{"formula": "Sn3Ir2La4Ge2", "sg": "C2/m", "xc": "DFT (r2SCAN)", "calculated band gap Eg [eV]": 0.00}